{"formula": "gadolinium silver silicide (GdAg2Si2)", "sg": "I4/mmm, tetragonal", "xc": "r2SCAN", "conventional cell volume (10 atoms) [Å³]": 185.7}
{"formula": "Ti-Ir compound Ti4Ir3", "sg": "R-3, rhombohedral", "xc": "r2SCAN", "unit-cell volume (hexagonal axes) [Å³]": 625.1, "number of formula units Z": 6}
{"formula": "ScVO2(SO3)2", "sg": "P21/c, monoclinic", "xc": "HSE06", "unit cell volume [Å³]": 680.6, "number of atoms in the cell": 48, "volume per atom [Å³]": 14.18}
{"formula": "Na-Mg-Al compound NaMg3Al8", "sg": "P3m1, trigonal", "xc": "r2SCAN", "cell volume V [Å³]": 225.1, "number of formula units Z": 1}
{"formula": "1T-TiTe2", "sg": "P-3m1", "xc": "r²SCAN+D3(BJ)", "cell volume [Å³]": 80.91, "number of formula units Z": 1}
{"formula": "Ru-Rh-Ni compound Ru4RhNi", "sg": "P3m1, trigonal", "xc": "PET-OMat-S (machine-learned potential)", "cell volume [Å³]": 80.49, "number of formula units Z": 1}
{"formula": "Pb5STe3Se", "sg": "Imm2, orthorhombic", "xc": "HSE06", "unit-cell volume [Å³]": 638.0, "number of formula units Z": 2, "volume per atom [Å³]": 31.90}
{"formula": "H2InBr5", "sg": "P1, triclinic", "xc": "MACE-MPA-0+D3(BJ) (machine-learned potential)", "unit cell volume (Z = 1) [Å³]": 236.0}
{"formula": "tantalum pentoxide", "sg": "I4/mmm, tetragonal", "xc": "r2SCAN", "unit cell volume [Å³]": 1586, "number of formula units Z": 16}
{"formula": "BaSnO2", "sg": "P21/c", "xc": "r²SCAN+rVV10", "unit cell volume [Å³]": 310.1, "number of atoms in the cell": 16, "volume per atom [Å³]": 19.38}
{"formula": "Lu-Ti-Al-Ga compound LuTi2AlGa3", "sg": "Fmm2, orthorhombic", "xc": "OFR2", "cell volume [Å³]": 475.0, "number of atoms in the cell": 28}
{"formula": "La3Fe2Sn7", "sg": "Cmmm", "xc": "r2SCAN", "unit cell volume (24 atoms) [Å³]": 614.9}
{"formula": "ordered InTe0.75S0.25", "sg": "Pm, monoclinic", "xc": "PET-MAD-S 1.6 (machine-learned potential)", "remark": "doubtful: it relaxed to a cell whose proportions differ from the given one's by over 8%", "volume of the conventional unit cell [Å³]": 246.9, "number of atoms in the cell": 8}
{"formula": "thallium tin tantalum oxide (Tl2Sn2TaO5)", "sg": "P1, triclinic", "xc": "r2SCAN", "conventional cell volume (30 atoms) [Å³]": 589.8}
{"formula": "YbThSi2O7", "sg": "C2, monoclinic", "xc": "r2SCAN", "unit-cell volume [Å³]": 305.1, "number of atoms in the cell": 22}
{"formula": "half-Heusler ZrPdGe", "sg": "F-43m, cubic", "xc": "PET-OMAD-S (machine-learned potential)", "unit cell volume [Å³]": 226.0, "number of formula units Z": 4}